Computed values

SG4 gives In3Se2S [P3m1, #156] a m_e* of 0.10 mₑ. r2SCAN with HSE06 band edges predicts that F on O's site in BaSr2O3 [Immm] (site 2d at 0.5 0 0.5, in the growth that favours it most) (remark: further charges may be stable) has a ΔH_f (E_F = E_VBM + E_g/2) of -0.95 eV. DFT-r2SCAN predicts that ordered Ga0.5In0.5O [R-3m, #166] has a ρ of 6.330 g cm⁻³, a mean NN distance of 2.076 Å, a lattice constant a of 3.220 Å, a unit-cell parameter c of 18.97 Å and an average distance between In and its 6 nearest neighbours of 2.169 Å. DFT-r2SCAN predicts that strontium metaborate [P2_1/c, #14] has an incompressibility of 117 GPa.